Computed values

Sc2H3P3O9 (P63/m) by MACE-MPA-0 (machine-learned potential) -> unit cell volume 481.7 Å³, number of atoms in the cell 34